Calculated properties

We ran r2SCAN on LiPd2Cu in P4/mmm and found that its density is 8.97 g/cm³, its energy above competing phases is 47 meV/atom, its cohesive energy is 3.67 eV/atom and its states at Fermi level is 0.31 per eV per atom.